Simulation summary

| compound | symmetry | method | remark | magnetic moment [μB per atom] |
|---|---|---|---|---|
| GeHoIr | Pnma | r2SCAN | 4f moments left out | 0.0 |
| CdRbSe3Tl | Cc | r2SCAN+rVV10 | - | 0.0 |
| Ge4Nd2Zn5 | Amm2 | r2SCAN | 4f moments left out | 0.0 |
| Ag2AsCuSe4 | I-42m | r2SCAN | - | 0.0 |
| Bi2Hf4Ni | I4/mcm | r2SCAN | - | 0.0 |
| Ba5Bi2O2 | Ima2 | r2SCAN+rVV10 | - | 0.0 |